Calculated properties

Experimentally, LaBO3 (Pnma) has a refractive index of 1.856 (at 589 nm, middle principal value).
Task: estimate the HSE06 with independent particles, at long wavelengths result for LaBO3 (Pnma).
Answer: static-limit birefringence Δn(0) at the HSE06 independent-particle level 0.066 and static refractive index (HSE06, independent-particle approximation) 1.81